DFT results

Formula  Symmetry  Case  Theory  Reflectance at 589 nm [%]  589 nm refractive index  Extinction coefficient κ (λ = 589 nm)  193 nm refractive index  Extinction coefficient κ (λ = 193 nm)
NbNi  P4/mmm  with the lattice vectors of NbPd  LDA  58.81  2.791  3.569  0.930  2.017